{"compound": "BaAu10Bi", "space_group": "Pmmm", "method": "r2SCAN meta-GGA", "spectral reflectance R(λ) at 450 nm [%]": 48, "spectral reflectance R(λ) at 550 nm [%]": 56, "spectral reflectance R(λ) at 633 nm [%]": 60, "spectral reflectance R(λ) at 650 nm [%]": 61}
{"compound": "SrZnAl", "space_group": "Cmce", "method": "r2SCAN meta-GGA", "spectral reflectance R(λ) at 450 nm [%]": 29, "spectral reflectance R(λ) at 550 nm [%]": 56, "spectral reflectance R(λ) at 633 nm [%]": 73, "spectral reflectance R(λ) at 650 nm [%]": 74}
{"compound": "SrScB12", "space_group": "P4/mmm", "method": "r2SCAN meta-GGA", "spectral reflectance R(λ) at 450 nm [%]": 32, "spectral reflectance R(λ) at 550 nm [%]": 32, "spectral reflectance R(λ) at 633 nm [%]": 30, "spectral reflectance R(λ) at 650 nm [%]": 29}
{"compound": "TaMoRhPt", "space_group": "Pmmm", "method": "r2SCAN meta-GGA", "spectral reflectance R(λ) at 450 nm [%]": 60, "spectral reflectance R(λ) at 550 nm [%]": 62, "spectral reflectance R(λ) at 633 nm [%]": 58, "spectral reflectance R(λ) at 650 nm [%]": 58}
{"compound": "YHfPd6", "space_group": "P4/mmm", "method": "r2SCAN meta-GGA", "spectral reflectance R(λ) at 450 nm [%]": 64, "spectral reflectance R(λ) at 550 nm [%]": 59, "spectral reflectance R(λ) at 633 nm [%]": 55, "spectral reflectance R(λ) at 650 nm [%]": 54}
{"compound": "ScMgNiRh", "space_group": "P4mm", "method": "r2SCAN meta-GGA", "spectral reflectance R(λ) at 450 nm [%]": 38, "spectral reflectance R(λ) at 550 nm [%]": 50, "spectral reflectance R(λ) at 633 nm [%]": 62, "spectral reflectance R(λ) at 650 nm [%]": 63}
{"compound": "LaPd2Al", "space_group": "P63/mmc", "method": "r2SCAN meta-GGA", "spectral reflectance R(λ) at 450 nm [%]": 38, "spectral reflectance R(λ) at 550 nm [%]": 43, "spectral reflectance R(λ) at 633 nm [%]": 50, "spectral reflectance R(λ) at 650 nm [%]": 52}
{"compound": "Sc2HfPt3", "space_group": "Immm", "method": "r2SCAN meta-GGA", "spectral reflectance R(λ) at 450 nm [%]": 46, "spectral reflectance R(λ) at 550 nm [%]": 52, "spectral reflectance R(λ) at 633 nm [%]": 55, "spectral reflectance R(λ) at 650 nm [%]": 56}
{"compound": "Rh3SbTe", "space_group": "Pmc21", "method": "r2SCAN meta-GGA", "spectral reflectance R(λ) at 450 nm [%]": 52, "spectral reflectance R(λ) at 550 nm [%]": 56, "spectral reflectance R(λ) at 633 nm [%]": 55, "spectral reflectance R(λ) at 650 nm [%]": 55}
{"compound": "ordered Sc5Ge1.5Si1.5", "space_group": "P-62m", "method": "r2SCAN meta-GGA", "spectral reflectance R(λ) at 450 nm [%]": 46, "spectral reflectance R(λ) at 550 nm [%]": 52, "spectral reflectance R(λ) at 633 nm [%]": 51, "spectral reflectance R(λ) at 650 nm [%]": 51}
{"compound": "EuCu4P3", "space_group": "P4/mmm", "method": "r2SCAN meta-GGA", "spectral reflectance R(λ) at 450 nm [%]": 43, "spectral reflectance R(λ) at 550 nm [%]": 34, "spectral reflectance R(λ) at 633 nm [%]": 34, "spectral reflectance R(λ) at 650 nm [%]": 34}
{"compound": "Pd5Ag2Zn", "space_group": "I4/mmm", "method": "r2SCAN meta-GGA", "spectral reflectance R(λ) at 450 nm [%]": 56, "spectral reflectance R(λ) at 550 nm [%]": 63, "spectral reflectance R(λ) at 633 nm [%]": 64, "spectral reflectance R(λ) at 650 nm [%]": 65}
{"compound": "Sr3Zn2Bi4", "space_group": "C2/m", "method": "r2SCAN+rVV10", "spectral reflectance R(λ) at 450 nm [%]": 46, "spectral reflectance R(λ) at 550 nm [%]": 45, "spectral reflectance R(λ) at 633 nm [%]": 43, "spectral reflectance R(λ) at 650 nm [%]": 42}
{"compound": "one-dimensional long-period superstructure PdCu3", "space_group": "P4/mmm", "method": "r2SCAN meta-GGA", "spectral reflectance R(λ) at 450 nm [%]": 56, "spectral reflectance R(λ) at 550 nm [%]": 62, "spectral reflectance R(λ) at 633 nm [%]": 66, "spectral reflectance R(λ) at 650 nm [%]": 66}
{"compound": "Ca3Pt2Ag", "space_group": "P4/mmm", "method": "r2SCAN meta-GGA", "spectral reflectance R(λ) at 450 nm [%]": 57, "spectral reflectance R(λ) at 550 nm [%]": 71, "spectral reflectance R(λ) at 633 nm [%]": 76, "spectral reflectance R(λ) at 650 nm [%]": 77}
{"compound": "Sc2Ni4Ga3", "space_group": "Cmce", "method": "r2SCAN meta-GGA", "spectral reflectance R(λ) at 450 nm [%]": 48, "spectral reflectance R(λ) at 550 nm [%]": 53, "spectral reflectance R(λ) at 633 nm [%]": 58, "spectral reflectance R(λ) at 650 nm [%]": 59}